Simulation summary

| formula | functional | remark | electron Schottky barrier [eV] | hole Schottky barrier [eV] |
|---|---|---|---|---|
| TiCu/c-BN(001) stack | r2SCAN with HSE06 band edges | this method failed its lab check | 3.23 | 2.55 |
| tetragonal silver tetrafluoroaurate (110) contacted by hexagonal Ti2AlC(0001) | r2SCAN+rVV10 with HSE06 band edges | this method failed a lab check: a barrier's change between two metals on one substrate | 1.32 | 0.99 |